1. Mg3ZnGa [No. 1]: r²SCAN ε″ (interband, 3 eV) 7.8, ε″ (interband, 5 eV) 1.4
2. BaAg2Zn3 [C2/m]: r²SCAN ε″ (interband, 3 eV) 7.0, ε″ (interband, 5 eV) 3.4
3. ScPd5Te [No. 123]: r²SCAN ε″ (interband, 3 eV) 14, ε″ (interband, 5 eV) 7.2
4. LaMg2Ga2 [No. 123]: r²SCAN ε″ (interband, 3 eV) 10, ε″ (interband, 5 eV) 7.2
5. AgPtAuO4 [No. 74]: r²SCAN ε″ (interband, 3 eV) 8.1, ε″ (interband, 5 eV) 4.8
6. Ca3Mg3In8 [Immm]: r²SCAN ε″ (interband, 3 eV) 12, ε″ (interband, 5 eV) 3.6
7. TiNi2Pt [No. 63]: r²SCAN ε″ (interband, 3 eV) 26, ε″ (interband, 5 eV) 8.2
8. Y2ZnB2 [No. 65]: r²SCAN ε″ (interband, 0.5 eV) 34, ε″ (interband, 0.75 eV) 19, ε″ (interband, 1 eV) 11, ε″ (interband, 1.25 eV) 9.8, ε″ (interband, 1.5 eV) 11, ε″ (interband, 2 eV) 12
9. La3Pt2 [R-3]: r²SCAN ε″ (interband, 3 eV) 7.5, ε″ (interband, 5 eV) 7.8
10. TaVSi [No. 129]: r²SCAN ε″ (interband, 0.5 eV) 72, ε″ (interband, 0.75 eV) 48, ε″ (interband, 1 eV) 28, ε″ (interband, 1.25 eV) 23, ε″ (interband, 1.5 eV) 22, ε″ (interband, 2 eV) 24
11. Mg4RhGe [No. 15]: r²SCAN ε″ (interband, 3 eV) 13, ε″ (interband, 5 eV) 4.5
12. Sc3NbO [No. 221]: r²SCAN ε″ (interband, 0.5 eV) 59, ε″ (interband, 0.75 eV) 28, ε″ (interband, 1 eV) 26, ε″ (interband, 1.25 eV) 20, ε″ (interband, 1.5 eV) 21, ε″ (interband, 2 eV) 17
13. CeSi5 [No. 71]: r²SCAN ε″ (interband, 3 eV) 22, ε″ (interband, 5 eV) 11
14. PdAuO2 [No. 194]: r²SCAN ε″ (interband, 3 eV) 11, ε″ (interband, 5 eV) 6.2
15. Ba3Pd2Bi4 [No. 12]: r2SCAN+rVV10 ε″ (interband, 0.5 eV) 15, ε″ (interband, 0.75 eV) 11, ε″ (interband, 1 eV) 14, ε″ (interband, 1.25 eV) 16, ε″ (interband, 1.5 eV) 19, ε″ (interband, 2 eV) 17
16. Sc5HfAg4 [No. 123]: r²SCAN ε″ (interband, 3 eV) 8.7, ε″ (interband, 5 eV) 5.7